{"formula": "MgHgSn2P4", "sg": "I-4", "case": "C on P's site, in the growth that favours it most", "xc": "r2SCAN+rVV10 with HSE06 band edges", "defect formation enthalpy with the Fermi energy at midgap [eV]": 2.76}
{"formula": "defect chalcopyrite CdGa2Se4", "sg": "I-4", "lab value": "density = 5.32 g/cm³ (defect chalcopyrite)", "xc": "r2SCAN+rVV10", "density [g/cm³]": 5.28, "formation energy ΔEcp relative to the most competing phases [meV per atom]": -18, "cohesive energy of the solid [eV/atom]": 3.33}